Computed values

the Sr₆Bi₂AsP (101̄) surface [P2₁/c] (terminated by 2 Sr over Sr, from the bulk band edges) was studied in hybrid DFT (HSE06), where its surface electron affinity equals 2.12 eV.

the zinc-blende ZnPo (110) surface (15.5 Å thin film) was studied in DFT (PBEsol), where its surface electron affinity equals 4.17 eV.

Within DFT (r2SCAN), the AgSiF₅ (110) surface [C2/c] (terminated by 2 F over Si, from the bulk band edges) is found to have a surface electron affinity of 4.02 eV.

Within hybrid DFT (HSE06), the zinc-blende GaAs (110) surface [F4̄3m] (terminated by GaAs over GaAs, from the bulk band edges) is found to have a surface electron affinity of 3.94 eV. When the (110) surface of GaAs (F-43m) is measured, the surface electron affinity is 4.07 eV (single crystal, (110) face, photoelectric threshold minus gap).

The (01-11) surface of Na2ThF6 [P321] (ending in half a plane of F over F and F, from the bulk band edges) was studied in DFT (r2SCAN), where its surface electron affinity equals 2.25 eV.

Within DFT (PBEsol), the HgZn₂O₃ (010) surface [Fdd2] (15.3 Å thin film) is found to have a surface electron affinity of 5.39 eV.

the Cd₄BeSe₅ (132) surface [I4̄] (terminated by Se over Cd₄BeSe₃, from the bulk band edges) was studied in r²SCAN+rVV10, where its surface electron affinity equals 4.57 eV.

the LiBC (112̄0) surface [P6₃/mmc] (6.9 Å thin film) was studied in HSE06@PBE, where its surface electron affinity equals 3.03 eV.

Within DFT (r2SCAN), the BiCrO₄F (110) surface [C2/m] (terminated by half a layer of O over half a layer of O and Cr, from the bulk band edges) is found to have a surface electron affinity of 6.08 eV.

Within hybrid DFT (HSE06), the HP2-SiS₂ (100) surface [P2₁/c] (terminated by half a layer of Si over 0.5 S (out of 2 S), 1.5 S (out of 2 S), half a layer of Si and S, from the bulk band edges) is found to have a surface electron affinity of 3.19 eV.

the Ba₂FeTaO₆ (100) surface [Fm3̄m] (terminated by FeTaO₄ over Ba₂O₂, from the bulk band edges) was studied in r²SCAN+U, where its surface electron affinity equals 4.24 eV.

Within hybrid DFT (HSE06), the Na₃VOS₃ (100) surface [Cmc2₁] (terminated by Na over S, from the bulk band edges) is found to have a surface electron affinity of 3.09 eV.